Simulation summary

DFT (PBEsol) gives rhombohedral barium zinc bismuth bromide (BaZnBiBr) (space group R-3m) a unit-cell volume (hexagonal axes, Z = 6) of 796.1 Å³.